DFT results

Q: What does r2SCAN+rVV10 give for VTe4 (P4/mcc)?
A: The unit cell volume is 295.0 Å³ and the number of formula units Z is 2.

Q: What does SevenNet-l3i5 (machine-learned potential) give for monoclinic PdNi7Ge7Si (Pm, #6)?
A: The cell volume V (Z = 1) is 220.9 Å³.

Q: What does DFT-PBEsol give for rhombohedral MnCoNi2 (R3m, #160)?
A: The cell volume V (hexagonal axes) is 264.7 Å³, the number of formula units Z is 6 and the volume per atom is 11.03 Å³.

Task: estimate the DFT-HSE06 result for orthorhombic CdBe4S2Se3 (Imm2, #44).
Answer: conventional cell volume (20 atoms) 357.5 Å³ and volume per atom 17.87 Å³

Q: What does DFT-r2SCAN give for cubic Ba2MgF6 (Fm-3m, #225)?
A: The unit cell volume is 531.7 Å³, the number of formula units Z is 4 and the volume per atom is 14.77 Å³.

Task: estimate the r2SCAN+rVV10 result for orthorhombic BaLuGaO2S2 (Pnma, #62).
Answer: unit cell volume (28 atoms) 592.5 Å³

Task: estimate the DFT-PBEsol result for Cu2NiSnS4 (Fmm2).
Answer: unit cell volume 587.7 Å³, number of formula units Z 4 and volume per atom 18.37 Å³

Task: estimate the MACE-MPA-0+D3(BJ) (machine-learned potential) result for CsPSO2 (Immm).
Answer: conventional cell volume 481.9 Å³ and number of formula units Z 4

Task: estimate the r2SCAN+U result for rhombohedral AcNpO4 (R-3m, #166).
Answer: volume of the conventional unit cell (hexagonal axes, Z = 3) 264.2 Å³

Task: estimate the DFT-PBEsol result for rhombohedral ordered ZnSe0.25Te0.75 (R3m, #160).
Answer: cell volume V (hexagonal axes) 637.2 Å³ and number of atoms in the cell 24

Task: estimate the DFT-PBE result for monoclinic TaNbMnNi5 (P2_1/m, #11).
Answer: unit cell volume 201.6 Å³ and number of formula units Z 2

Task: estimate the DFT-PBEsol result for monoclinic Ca2In3GaTe8 (Pm, #6).
Answer: volume of the conventional unit cell 451.5 Å³ and number of formula units Z 1

Q: What does optB88-vdW give for hexagonal AgAl3 (P-6m2, #187)?
A: The cell volume (4 atoms) is 68.63 Å³ and the volume per atom is 17.16 Å³.

Q: What does MACE-MPA-0 (machine-learned potential) give for B2 CoHf (Pm-3m, #221) (remark: not the ground state)?
A: The unit cell volume is 31.20 Å³, the number of formula units Z is 1 and the volume per atom is 15.60 Å³.

Task: estimate the HISS result for HgP2 (C2/m).
Answer: unit cell volume (6 atoms) 133.9 Å³ and volume per atom 22.32 Å³

Q: What does DFT-PBE give for rock-salt InSe (Fm-3m, #225)?
A: The unit cell volume is 208.1 Å³ and the number of formula units Z is 4.

Task: estimate the DFT-PBEsol result for orthorhombic ZrRhGa (Pnma, #62).
Answer: cell volume V (12 atoms) 199.5 Å³

Task: estimate the DFT-r2SCAN result for orthorhombic V3Cu2 (Fmmm, #69).
Answer: cell volume 251.7 Å³, number of formula units Z 4 and volume per atom 12.59 Å³

Q: What does DFT-PBE give for rhombohedral CaSnO3 (R-3, #148)?
A: The unit cell volume (hexagonal axes) is 414.3 Å³ and the number of formula units Z is 6.

Task: estimate the DFT-r2SCAN result for Cs2TlSrBr5 (Pm).
Answer: unit-cell volume 396.9 Å³, number of atoms in the cell 9 and volume per atom 44.10 Å³

Q: What does PET-OMat-S (machine-learned potential) give for tetragonal CaPdBN (P4/nmm, #129)?
A: The volume of the conventional unit cell is 109.7 Å³, the number of formula units Z is 2 and the volume per atom is 13.72 Å³.

Q: What does DFT-r2SCAN give for tetragonal Nb4GaB (P4/mcc, #124)?
A: The conventional cell volume is 184.7 Å³, the number of formula units Z is 2 and the volume per atom is 15.39 Å³.

Task: estimate the DFT-r2SCAN result for tetragonal VSb2 (I4/mcm, #140).
Answer: cell volume V 256.7 Å³ and number of formula units Z 4

Q: What does SevenNet-l3i5 (machine-learned potential) give for Fe7Pd (R-3m)?
A: The unit cell volume (hexagonal axes) is 297.6 Å³ and the number of atoms in the cell is 24.